First-principles data

PbSn3Pd2Ca2 in Cm, at the lattice parameters of Ca2Pd2Sn3Ge | r2SCAN | density of states within about 0.2 eV of the Fermi level: 0.334 states/eV per atom